[PBEsol] trigonal In2GaN2Sb (space group P3m1, #156): unit-cell volume = 110.5 Å³, number of atoms in the cell = 6
[optB88-vdW] orthorhombic Sn3S2Se (space group Immm, #71): unit-cell volume = 321.4 Å³, number of formula units Z = 2, volume per atom = 26.78 Å³